1. Rb2LiYF6 in Fm-3m, (111) surface: HSE06, as a correction to r²SCAN (remark: about 1.4 eV more on a face of like energy) depth of the HSE06 conduction band minimum below the vacuum level -0.67 eV, HSE06 ionization potential of the most stable surface 8.68 eV
2. HgCN₂ in P2₁/c, No. 14, -1.5% biaxial strain in the (001) plane, other dimensions held: r²SCAN+rVV10 mean distance to the closest neighbouring atom 1.443 Å, shortest Hg–neighbor distance in the first coordination shell 2.111 Å, longest Hg–neighbour distance in the first coordination sphere 2.119 Å
3. BaAu2Al in P63/mmc: DFT-r2SCAN volume 25.8 Å3/atom
4. 211 MAX phase Nb₂AlC, C-site F, 1 in 8: DFT-r2SCAN lattice parameter a 3.076 Å, length of lattice vector c 14.23 Å, average distance from the dopant site to its 6 nearest neighbors 2.350 Å, atomic volume change ΔΩ/Ω0 0.054 %
5. C₁₅H₈O₇S in P-1, No. 2: r²SCAN+rVV10 volume 9.8 Å3/atom
6. KInW2O8 in P-3m1: DFT-r2SCAN convex hull distance ΔE_hull 34 meV/atom, atomisation energy per atom 5.74 eV per atom, mass density 5.05 g/cm³, energy of formation including the spin-orbit interaction -2.234 eV per atom
7. La₂SiO₅(−101) with a TiN(001) overlayer: r²SCAN+rVV10 (remark: this method failed a lab check: a work of adhesion's change between two substrates) work of separation W_sep 1.09 J/m2, adhesion work (no more than twice the surface energy of the metal) 1.09 J/m2, contact angle θ 113 °
8. (101)-oriented DyPd₂Si₂ surface in I4/mmm, No. 139, Pd termination above Si: DFT-r2SCAN workfunction 4.88 eV